{"formula": "monoclinic K2Hg3Ge2S8", "sg": "#5", "xc": "r2SCAN+rVV10", "calculated non-polar reference's band gap [eV]": 1.86}
{"formula": "V2PtC", "sg": "R-3m", "xc": "r²SCAN", "shear modulus [GPa]": 127, "Young's modulus [GPa]": 328, "Poisson ratio": 0.29, "density [g/cm³]": 10.9, "hydrostatic bulk modulus [GPa]": 257, "universal anisotropy index": 0.51}
{"formula": "hexagonal ordered Mg0.75Zn0.25O", "sg": "#187", "xc": "PBEsol on HSE06 bands+SOC", "electron mobility at 300 K (mean over directions) [cm²/(V s)]": 217.1, "electron mobility at 300 K (in the basal plane) [cm²/(V s)]": 229.7, "electron mobility at 300 K (along c) [cm²/(V s)]": 192.0}
{"formula": "NdNiB5O10", "sg": "P21/c", "xc": "r2SCAN+U", "net moment without 4f moments [μB per formula unit]": 2, "magnetisation without 4f moments [T]": 0.15}